[LDA+U] tetragonal Cs2NiF5 (P4/mmm): volume of the unit cell = 150.8 Å³, number of formula units Z = 1
[HSE06] tetragonal TiIrNiZn (I-4m2): unit cell volume (8 atoms) = 106.3 Å³, volume per atom = 13.29 Å³
[PET-OMAD-S (machine-learned potential)] hexagonal La3Ir2PtSn3 (P-62m): unit cell volume (Z = 1) = 204.0 Å³
[r2SCAN+rVV10] orthorhombic BaYAgSe3 (Cmcm): volume of the conventional unit cell (24 atoms) = 641.5 Å³, volume per atom = 26.73 Å³
[r2SCAN+SOC] monoclinic PtPdIn (C2/m): unit cell volume = 198.9 Å³, number of formula units Z = 4
[r2SCAN+rVV10] monoclinic CuP2 (P21/c): unit cell volume = 189.7 Å³, number of formula units Z = 4
[PET-MAD-S 1.6 (machine-learned potential)] trigonal TlAlPAs (P3m1): unit cell volume = 100.8 Å³, number of atoms in the cell = 4
[r2SCAN] Ti3O (P312): conventional cell volume = 324.2 Å³, number of atoms in the cell = 24
[MACE-MPA-0+D3(BJ) (machine-learned potential)] trigonal Sn3S4Se2 (P3m1): unit cell volume = 211.7 Å³, number of formula units Z = 1, volume per atom = 23.52 Å³
[CHGNet 0.3.0 (machine-learned potential)] wurtzite ZnO (P63mc): unit-cell volume (Z = 2) = 49.60 Å³
[rVV10] orthorhombic NiCuGa (Amm2): conventional cell volume (12 atoms) = 177.9 Å³
[HSE06] Na2Nb4O11 (R-3c): cell volume (hexagonal axes) = 1216 Å³, number of atoms in the cell = 102, volume per atom = 11.92 Å³
[r2SCAN] orthorhombic ZrNbSi (Pnma): volume of the conventional unit cell = 216.7 Å³, number of atoms in the cell = 12
[r2SCAN] tetragonal LaCuOSe (P4/nmm): cell volume V = 144.9 Å³, number of formula units Z = 2
[r2SCAN] rhombohedral ZnAlPS (R3m): unit cell volume (hexagonal axes) = 240.2 Å³, number of formula units Z = 3
[PBEsol] tetragonal TaNiGa2 (I4/mmm): volume of the unit cell (8 atoms) = 116.0 Å³
[HSEsol] triclinic Ba12Zn11Zr2SnS28 (P1): unit cell volume (54 atoms) = 1306 Å³
[r2SCAN] rhombohedral Mg4Pd3Zn (R-3m): cell volume V (hexagonal axes, Z = 3) = 385.3 Å³
[PBE] orthorhombic ordered PtGe0.5Si0.5 (Pmn21): volume of the conventional unit cell (8 atoms) = 129.0 Å³
[PBEsol] tetragonal Ge2SSe (I41/amd): unit cell volume = 324.5 Å³, number of formula units Z = 4
[r2SCAN] Li2AuSn (F-43m): unit cell volume = 271.8 Å³, number of atoms in the cell = 16
[r2SCAN] KAu3In4 (C2/m): volume of the unit cell (16 atoms) = 386.2 Å³
[r2SCAN] cubic Co2Si3Ge (Pn-3m): unit cell volume = 155.5 Å³, number of formula units Z = 2
[PET-OMat-S (machine-learned potential)] orthorhombic TiVGeSi3 (C222): unit cell volume (24 atoms) = 335.0 Å³, volume per atom = 13.96 Å³